Computed values

Formula, Symmetry, Case, Theory, Cubic anharmonic force as a percentage of the harmonic force at classical thermal displacements, Four-phonon percentage of the total scattering rate of heat-carrying phonons, Tunnelling contribution as a percentage of thermal conductivity
CoSc2O4, Fd-3m, at 300 K, r2SCAN+U, 16, 4, 3
tetragonal Br₂Cu₃O₄Sr₂, I4/mmm, at 300 kelvin, r2SCAN meta-GGA, 20, 10, 7
orthorhombic BClMg₂N₂, Pbca, at 600 kelvin, r2SCAN meta-GGA, 21, 28, 45
spinel ZnCr2S4, Fd-3m, at 600 K, r2SCAN meta-GGA, 22, 9, 3